First-principles data

We ran RPA, on RPBE's structures on the hexagonal B₄Ce₂Ni₃Ru₃(0001) surface [P6/mmm] (sites: 2) and found that its CO adsorption energy E_ads calculated within the random-phase approximation (RPA) is -2.67 eV.